Calculated properties

When hexagonal Sc4SbN3 (No. 194) is calculated with r2SCAN, the Re(ε) at 633 nm is -4.4 and the imaginary part of the dielectric function at 633 nm is 5.0.
We ran r2SCAN on monoclinic MgPd3B (No. 5) and found that its density of states at the Fermi energy is 0.23 per eV per atom.
We ran r2SCAN on monoclinic Au3P11 (No. 8) (evaluated at temperature T = 300 K) and found that its κL along a in a single 100 nm grain is 1.2 W/(m·K), its lattice thermal conductivity along the b axis within a single 100 nm grain is 0.46 W/(m·K) and its lattice thermal conductivity along the c axis within a single 100 nm grain is 0.55 W/(m·K).
Experimentally, LaGa2 (P6/mmm) has a band gap of 0 eV (a metal, no gap). When hexagonal LaGa2 (No. 191) is calculated with GW (G0W0@PBEsol), the calculated E_gap is 0.00 eV.
We ran r2SCAN on Rb2Na4Ag2S3O (Pm) and found that its enthalpy of formation is -1.01 eV atom⁻¹.
We ran r2SCAN on monoclinic Ca2Au3Ge2 (No. 12) and found that its density of states at the Fermi energy is 0.31 per eV per atom.
When a (100)-oriented tetragonal TiAg4 surface (No. 87) (film thickness 6.4 Å) is calculated with PBEsol, the E_vac − EF is 4.51 eV.
We ran r2SCAN with spin–orbit coupling on holes in La2HfO5 (Pnma) and found that its Seebeck coefficient at 600 K and a carrier concentration of 1e+18 cm⁻³ is 788 μV/K, its Seebeck coefficient at 600 K and a carrier concentration of 1e+19 cm⁻³ is 590 μV/K, its Seebeck coefficient at 600 K and a carrier concentration of 1e+20 cm⁻³ is 391 μV/K and its Seebeck coefficient at 600 K and a carrier concentration of 1e+21 cm⁻³ is 194 μV/K.